crystal & symmetry & method & remark & result \\
\hline
wulfenite (lead(II) molybdate) & I4$_{1}$/a & r2SCAN+U & - & unit-cell volume 359.0 Å³; number of formula units Z 4; volume per atom 14.96 Å³ \\
ZrMnP$_{2}$S & C2/m & r2SCAN+rVV10 & - & unit-cell volume (160 atoms) 2546 Å³ \\
Mo$_{2}$SSe$_{3}$ & P$\bar{6}$m2 & PBE+D3(BJ) & - & unit-cell volume (12 atoms) 229.1 Å³ \\
Na4SeS & P4/mmm & PET-OMAD-S (machine-learned potential) & - & unit-cell volume 146.8 Å³; number of formula units Z 1; volume per atom 24.47 Å³ \\
Rb2PbCd2Te4 & C2/m & PET-MAD-S 1.6 (machine-learned potential) & - & unit-cell volume (Z = 2) 671.4 Å³ \\
HgCdTe$_{2}$ & Pmn2$_{1}$ & r2SCAN+rVV10 & - & unit-cell volume 267.4 Å³; number of atoms in the cell 8; volume per atom 33.42 Å³ \\
Sc$_{3}$HfNb$_{2}$P$_{6}$ & C2/m & GGA-PBEsol & - & unit-cell volume 408.4 Å³; number of formula units Z 2 \\
indium niobate (InNbO$_{4}$) & Cmmm & r²SCAN & - & unit-cell volume (12 atoms) 148.3 Å³ \\
MgPd$_{2}$Sb & Immm & BLYP & - & unit-cell volume (Z = 2) 151.3 Å³; volume per atom 18.91 Å³ \\
U$_{2}$Co$_{3}$Si & P6$_{3}$/mmc & r²SCAN & doubtful & unit-cell volume 168.6 Å³; number of atoms in the cell 12; volume per atom 14.05 Å³ \\
Ga$_{4}$NP$_{2}$As & I$\bar{4}$2m & MS0 & - & unit-cell volume 290.8 Å³; number of formula units Z 2 \\
LaAu$_{2}$In$_{4}$ & Pnma & r²SCAN & - & unit-cell volume 656.9 Å³; number of atoms in the cell 28 \\
rhombohedral sodium azide & - & PET-OMAD-S (machine-learned potential) & - & unit-cell volume (hexagonal axes, Z = 3) 175.8 Å³ \\
Al$_{3}$GaH$_{12}$ & R$\bar{3}$m & PBEsol+D3 & - & unit-cell volume (hexagonal axes) 553.9 Å³; number of atoms in the cell 48; volume per atom 11.54 Å³ \\
Na$_{3}$Li$_{3}$CoCl$_{8}$ & R$\bar{3}$m & r2SCAN+U & - & unit-cell volume (hexagonal axes, Z = 3) 912.6 Å³ \\
TaCu & R$\bar{3}$m & GGA-PBEsol & - & unit-cell volume (hexagonal axes, Z = 3) 89.69 Å³ \\